DFT results

According to r²SCANh, AcAs [Fm-3m] has a net magnetic moment of 0.00 μB/atom.
According to MS-PBEl, Fe3PdO [Pm-3m] (on the lattice of Fe3PdN) has a net magnetic moment of 1.63 μB/atom.
According to r²SCAN+rVV10, Ce₄As₃ [I-43d] has a net magnetic moment of 0.95 μB/atom.
According to r²SCAN+U, Fe₁₃Ti₇O₃₀ [P1] has a net magnetic moment of 0.08 μB/atom.